Calculated properties

Formula & Symmetry & Functional & Remark & Net magnetic moment [μB per formula unit] \\
\hline
tetragonal Ba$_4$CdIn & P4/mmm & DFT-r2SCAN & - & 0.30 \\
hexagonal Nb$_2$Mn$_3$Ni & P6$_3$/mmc & DFT-r2SCAN & - & 0.00 \\
B2 CoAl & Pm$\bar{3}$m & DFT-PBE & doubtful & 0.00 \\
Nb2TiVSe8 & C2/m & DFT-PBEsol & another spin order may be lower & 2.11 \\
monoclinic CaCd$_2$AsP & P2/m & HSEsol & - & 0.00 \\
trigonal Ba$_2$MgH$_6$ & P$\bar{3}$m1 & DFT-r2SCAN & - & 0.00 \\
tetragonal MgVSiO$_4$ & P4$_1$22 & r2SCAN+U & - & 0.00 \\
rhombohedral CaMgTe$_2$ & R$\bar{3}$m & r2SCAN+rVV10 & - & 0.00 \\